r2SCAN+U predicts that CoGaCr2O6 (space group R3) has an energy above hull of 58 meV/atom and a density of 5.77 g/cm³.